Simulation summary

C12H4N2S2 in P-1
functional: HSE06+D3
unit cell volume (40 atoms): 514.4 Å³

Al6C3O2 in R-3m
functional: MACE-MPA-0 (machine-learned potential)
unit cell volume (hexagonal axes): 399.8 Å³
number of formula units Z: 3
volume per atom: 12.11 Å³

Cd2SbVAs4 in Pmm2
functional: revTPSS
unit cell volume (8 atoms): 214.6 Å³
volume per atom: 26.82 Å³

LaY3Po4 in Pm-3m
functional: HISS
unit cell volume: 261.7 Å³
number of formula units Z: 1

Pd3ZnIn2 in P4/mmm
functional: GGA-PBEsol
unit cell volume: 95.91 Å³
number of atoms in the cell: 6
volume per atom: 15.98 Å³

NaLiSe2 in P-6m2
functional: r²SCAN
unit cell volume: 361.2 Å³
number of formula units Z: 4

ThMn2CuGe in I4mm
functional: r²SCAN
unit cell volume (Z = 2): 185.6 Å³

lautite (CuAsS)
functional: MACE-MPA-0 (machine-learned potential)
unit cell volume (12 atoms): 241.0 Å³
volume per atom: 20.08 Å³

Cu3ZrSe3 in P-1
functional: r2SCAN+rVV10
unit cell volume (14 atoms): 256.1 Å³

δ′-niobium(III) nitride in P63/mmc
functional: SevenNet-0 (machine-learned potential)
unit cell volume: 43.81 Å³
number of atoms in the cell: 4
volume per atom: 10.95 Å³

Ti3NbMoSi3 in P4mm
functional: SevenNet-l3i5 (machine-learned potential)
unit cell volume (Z = 1): 122.6 Å³

BaGdAuTe3 in Cmcm
functional: r2SCAN+rVV10
unit cell volume (Z = 4): 765.4 Å³
volume per atom: 31.89 Å³

calcium subnitride in R-3m
functional: SCAN
unit cell volume (hexagonal axes, 9 atoms): 213.7 Å³

rutile germanium(IV) oxide
functional: rigid-ion Morse (force field)
unit cell volume: 56.43 Å³
number of formula units Z: 2

Al3Co4Si4 in I-43m
functional: MACE-MPA-0 (machine-learned potential)
unit cell volume: 308.8 Å³
number of formula units Z: 2

NaBeP in P4/nmm
functional: GGA-PBE
unit cell volume (6 atoms): 95.40 Å³
volume per atom: 15.90 Å³

Cd2Zn4S3TeSe2 in Cm
functional: Stillinger-Weber (force field)
unit cell volume: 570.6 Å³
number of formula units Z: 2

TiNbRu2 in P4/mmm
functional: SevenNet-l3i5 (machine-learned potential)
unit cell volume (Z = 1): 61.39 Å³

Ag2In2SSe3 in C2
functional: GGA-PBE
unit cell volume: 458.7 Å³
number of formula units Z: 2
volume per atom: 28.67 Å³

diniobium pentoxide in I4/mmm
functional: PET-OMAD-S (machine-learned potential)
unit cell volume (Z = 2): 263.5 Å³

δ-aluminium oxide hydroxide in Pmn21
functional: optB88-vdW
unit cell volume: 57.68 Å³
number of formula units Z: 2
volume per atom: 7.210 Å³

Nb2VMn in Fm-3m
functional: SCAN
unit cell volume: 238.0 Å³
number of formula units Z: 4
volume per atom: 14.88 Å³

PbSn in Pmma
functional: TPSS
unit cell volume (4 atoms): 157.9 Å³

Y2TaNbO8 in C2
functional: GGA-PBEsol
unit cell volume: 289.1 Å³
number of formula units Z: 2
volume per atom: 12.04 Å³

AuPdIn in F-43m
functional: PET-MAD-S 1.6 (machine-learned potential)
unit cell volume: 249.1 Å³
number of formula units Z: 4

RbLaTi2O6 in P4/mmm
functional: GGA-PBE
unit cell volume: 124.4 Å³
number of atoms in the cell: 10

CuBiO2 in Immm
functional: r²SCAN
unit cell volume: 264.5 Å³
number of atoms in the cell: 16

LuH2I in R-3m
functional: MACE-MPA-0+D3(BJ) (machine-learned potential)
unit cell volume (hexagonal axes): 388.4 Å³
number of formula units Z: 6

Ba2NiPt2 in P-3m1
functional: PET-OMat-S (machine-learned potential)
unit cell volume (Z = 1): 162.3 Å³

Ir2InGa in P4/mmm
functional: GGA-PBEsol
unit cell volume: 60.60 Å³
number of formula units Z: 1

LaLuNiCu in Amm2
functional: r²SCAN
unit cell volume (8 atoms): 171.6 Å³
volume per atom: 21.45 Å³

MgHgS2 in P4/mmm
functional: GGA-PBEsol
unit cell volume: 76.83 Å³
number of formula units Z: 1